DFT results

* Ni2C6P2O9 (#215): r²SCAN+rVV10 total magnetic moment per formula unit 0.00 μB
* Fe2CuPt (#123): DFT-PBEsol total magnetic moment per formula unit 6.07 μB
* Fe2Pt2SnSb (R3m): DFT-PBEsol (remark: another spin order may be lower) total magnetic moment per formula unit 6.74 μB
* Ca6Au5 (#71): DFT-r2SCAN total magnetic moment per formula unit 0.00 μB
* BiCu6Mg4SbO12 (P-31m): r²SCAN+rVV10 total magnetic moment per formula unit 0.00 μB
* KCuTe (#129): r²SCAN+rVV10 total magnetic moment per formula unit 0.00 μB
* Ag3VSe4 (#215): r²SCAN+rVV10 total magnetic moment per formula unit 0.00 μB
* Co5As (Cmmm): DFT-PBEsol (remark: another spin order may be lower) total magnetic moment per formula unit 5.94 μB